Task: estimate the r²SCAN+U result for Fe2P2O7·2H2O (P2_1/c).
Answer: conventional cell volume 673.2 Å³, number of formula units Z 4 and volume per atom 9.900 Å³

Task: estimate the rev-vdW-DF2 result for AlBN2 (Pmmn).
Answer: volume of the conventional unit cell (Z = 2) 75.87 Å³ and volume per atom 9.484 Å³

Task: estimate the r2SCAN result for TiIr2Al8 (Immm).
Answer: conventional cell volume 337.3 Å³ and number of formula units Z 2

Q: What does PET-OMAD-S (machine-learned potential) give for AgGa3P2Se2 (P-4m2)?
A: The cell volume V is 177.0 Å³, the number of atoms in the cell is 8 and the volume per atom is 22.13 Å³.

Q: What does PET-MAD-S 1.6 (machine-learned potential) give for TlPbGaF6 (P3)?
A: The conventional cell volume (Z = 1) is 140.1 Å³ and the volume per atom is 15.56 Å³.

Task: estimate the SCAN result for CsCl-type RhIn (Pm-3m).
Answer: cell volume V 32.71 Å³, number of formula units Z 1 and volume per atom 16.36 Å³

Task: estimate the r²SCAN+rVV10 result for ScGeBiTe4 (R3m).
Answer: volume of the conventional unit cell (hexagonal axes) 644.2 Å³ and number of formula units Z 3

Q: What does r2SCAN give for Pu3Al (Pm-3m)?
A: The unit cell volume is 100.2 Å³ and the number of formula units Z is 1.

Q: What does LDA give for LaAu4Ag (F-43m)?
A: The unit-cell volume is 464.6 Å³ and the number of formula units Z is 4.

Task: estimate the r²SCAN+rVV10 result for AlNOF4 (Pbcm).
Answer: unit-cell volume (28 atoms) 310.5 Å³

Q: What does r2SCAN give for MnRhSi (Ima2)?
A: The unit cell volume (36 atoms) is 494.6 Å³.

Q: What does PET-OMat-S (machine-learned potential) give for KLiZnTe2 (I-4m2)?
A: The unit cell volume is 294.5 Å³ and the number of formula units Z is 2.